When YbNiSi2 (ytterbium nickel silicide) [Cmcm] is calculated with r2SCAN, the intraband plasma frequency is 4.20 eV, the root mean square (RMS) electron velocity on the Fermi surface is 4.36 ×10⁵ m/s, the ρ_0λ product is 12.6 ×10⁻¹⁶ Ω m², the ħω_p,min is 3.24 eV, the largest principal value of ω_p is 4.76 eV and the ρ_0λ along the best axis is 10.1 ×10⁻¹⁶ Ω m². We ran r2SCAN on Y2NiPt3Ga4 intermetallic [P-4m2] and found that its ρλ along the worst axis is 35.7 ×10⁻¹⁶ Ω m². We ran r2SCAN on the (211) surface plane of Y3InN (yttrium indium nitride) [Pm-3m] and found that its work function Φ is 2.86 eV. We ran HSE06 with spin–orbit coupling on valence-band holes in Ag3NbSe2S2 [Cmm2] and found that its thermopower S with 1e+18 carriers/cm³ at 900 K is 712 uV/K, its thermopower S with 1e+19 carriers/cm³ at 900 K is 514 uV/K, its thermopower S with 1e+20 carriers/cm³ at 900 K is 321 uV/K and its thermopower S with 1e+21 carriers/cm³ at 900 K is 146 uV/K. When In4Se5S [C2/m] is calculated with r2SCAN+rVV10 (remark: has imaginary modes; without LO-TO splitting), the maximum zone-center phonon frequency (no LO-TO splitting) is 226 1/cm. When In2Ge2O7 [Fd-3m] (for T = 300 K) is calculated with r2SCAN, the lattice thermal conductivity κ_L is 2.6 W/(m K), the monoisotopic lattice thermal conductivity is 2.7 W/(m K), the phonon thermal conductivity κ_ph in grains of size 100 nm is 2.3 W/(m K), the phonon thermal diffusivity is 0.91 mm²/s, the volumetric heat capacity at constant volume is 2.92 MJ/(m³ K) and the heat-capacity-weighted anharmonic linewidth (% of frequency) is 5.5. We ran r2SCAN on SrCuScSe3 [Cmcm] and found that its average on-site force constant of Sr is 59 N/m, its average on-site force constant of Cu is 67 N/m, its average on-site force constant of Sc is 96 N/m and its average on-site force constant of Se is 104 N/m. We ran r2SCAN+rVV10 on Tl2BaTiS4 [Pmn21] and found that its titanium electric field gradient (V_zz) is 2.34 ×10²¹ V/m², its Ti-site field-gradient asymmetry parameter is 0.82, its Ti quadrupolar coupling magnitude is 13.9 MHz and its highest-frequency Ti NQR line is 2.77 MHz. When NiIrSb (nickel iridium antimonide) [P4/nmm] is calculated with r2SCAN, the absorptive part ε_2 of the interband dielectric function averaged from 800 to 2500 nm is 33. We ran SevenNet-l3i5 (machine-learned potential) on ordered Sr0.25Ca0.75Cu (11-20) [P3m1] (4.2 Å slab) and found that its surface energy per unit area is 0.53 J m-2. When face-centered cubic Ar (at 4 gigapascals) is calculated with r2SCAN+D3(BJ), the volume is 26.0 Å3/atom. We ran r2SCAN+rVV10 on TiSi2NbC4 [P3m1] and found that its DOS near E_F (about ±0.4 eV) is 0.257 states/eV per atom. When NbCr2Si6 (niobium chromium silicide) [C222] is calculated with r2SCAN, the largest magnetic moment from the spin density integrated over an atomic sphere is 0.68 μB. We ran r2SCAN on Hf2RhPt3 intermetallic [P4mm] and found that its formation energy from the elements is -0.96 eV atom⁻¹. We ran r2SCAN+rVV10 on CdBiSb (cadmium bismuth antimonide) [C2/m] and found that its electronic density of states N(E_F) with SO coupling is 0.40 per eV per atom. When KFeInF6 (potassium iron indium fluoride) [C2/c] is calculated with r2SCAN+U shifted to the HSE06 gap, the optical absorption edge at 1 μm⁻¹ (direct transitions only) is 5.96 eV, the calculated absorption onset energy minus bandgap is 3.18 eV, the optical absorption edge at 10 μm⁻¹ (direct transitions only) is 7.58 eV, the α_direct at λ = 589 nm is 0.00 per μm and the theoretical maximum power conversion efficiency of a 0.5 μm thick solar cell from direct absorption is 0.3 %. We ran r2SCAN+U shifted to the HSE06 gap on TlMgUBr6 [P-31c] and found that its optical absorption edge at 1 μm⁻¹ (direct transitions only) is 3.00 eV, its calculated absorption onset energy minus bandgap is 0.09 eV, its optical absorption edge at 10 μm⁻¹ (direct transitions only) is 3.29 eV, its α_direct at λ = 589 nm is 0.00 per μm and its theoretical maximum power conversion efficiency of a 0.5 μm thick solar cell from direct absorption is 4.5 %. When Pd6Ag3Sn intermetallic [C2/m] (spin-unpolarized) is calculated with r2SCAN, the crystal density is 11.20 g cm⁻³, the atomisation energy per atom is 3.88 eV atom⁻¹ and the density of states at the Fermi energy is 0.365 per eV per atom. When Ti4Mn2N (titanium manganese nitride) [Fd-3m] is calculated with r2SCAN, the incompressibility is 124 GPa. When a nitrogen atom occupying a tellurium lattice site in IrSbTe [P213] is calculated with HSE06 (remark: further charges may be stable), the transition level ε(+3/0) measured from the VBM is 0.04 eV, the transition level ε(+3/0) measured down from the CBM is 1.22 eV, the transition level ε(0/-1) measured from the VBM is 0.62 eV and the transition level ε(0/-1) measured down from the CBM is 0.64 eV. We ran r2SCAN+U on ScTi2O5 [Cc] and found that its Curie temp. is 25 K, its magnetic transition temperature (MFA) is 49 K, its Weiss temperature θ_W is 49 K, its magnon energy bandwidth is 47 meV, its spin wave stiffness D is 50 meV Å² and its exchange stiffness A is 0.22 pJ/m. When the (01-15) surface of Ni3Pt2Ga10 [R-3m] (no spin) is calculated with r2SCAN, the surface energy per unit area is 1.09 J m-2. When FrHCl6 [C2/m] is calculated with r2SCAN+rVV10 shifted to the HSE06 gap, the n_b(589 nm) is 1.58, the n at 589 nm along the indicatrix axis 31° from the crystallographic c axis is 1.67 and the index of refraction at 27° to the a-axis for a wavelength of 589 nm is 2.28. We ran r2SCAN+U on Cr4V2O9 [P-3c1] and found that its elastic stiffness C11 is 357 GPa, its elastic stiffness C12 is 161 GPa, its elastic stiffness C13 is 172 GPa, its elastic stiffness C33 is 352 GPa, its elastic stiffness C44 is 92.8 GPa and its elastic stiffness C14 is -8.1 GPa. When Pm-3m SrMg(100) on Im-3m Mo(100) is calculated with r2SCAN+rVV10, the separation work is 2.54 J m-2, the smallest cross-interface atomic separation is 2.76 Å and the contact potential difference (CPD) is -0.63 eV. We ran r2SCAN+U on SrCoF4 (strontium cobalt fluoride) [P21] and found that its net magnetic moment μ is 0.00 μB/atom. We ran r2SCAN on Ti6C4As [P63/mmc] and found that its crystal density is 5.11 g cm⁻³, its ΔE vs. competing phases is 94 meV per atom, its atomisation energy per atom is 6.52 eV atom⁻¹ and its density of states at the Fermi energy is 0.53 per eV per atom. When Y2Pd3CuSn4 intermetallic [P-4m2] is calculated with r2SCAN, the crystal density is 8.07 g cm⁻³. When I-42d SiO2(110) on R-3m Bi2Te2S(0001) is calculated with r2SCAN+rVV10, the smallest cross-interface atomic separation is 2.62 Å. When TiRh4Pt4 [Cm] is calculated with r2SCAN, the electronic density of states N(E_F) with SO coupling is 1.01 per eV per atom and the cohesive energy including spin-orbit coupling is 5.53 eV atom⁻¹. When Sb3O4Cl [P2/c] (for T = 300 K) is calculated with r2SCAN, the κ_L along a in a single 100 nm grain is 0.79 W/(m K), the κ_L ∥ b (within one 100 nm grain) is 0.73 W/(m K) and the lattice thermal conductivity κ_L of an individual 100 nm crystallite along the c axis is 1.8 W/(m K). We ran r2SCAN on ScTi2InC [P4/mmm] and found that its imaginary dielectric function ε_2 (interband only) at 0.5 eV is 17, its imaginary dielectric function ε_2 (interband only) at 0.75 eV is 14, its imaginary dielectric function ε_2 (interband only) at 1 eV is 14, its imaginary dielectric function ε_2 (interband only) at 1.25 eV is 13, its imaginary dielectric function ε_2 (interband only) at 1.5 eV is 14 and its imaginary dielectric function ε_2 (interband only) at 2 eV is 19.